Simulation summary

At the r2SCAN meta-GGA level, a (1-10) slab of PtICl (P-1) shows a specific surface energy of 0.04 J m-2.
According to r2SCAN meta-GGA, the (10-10) surface of Nd3TiSb5 (P63/mcm) has a specific surface energy of 0.55 J m-2.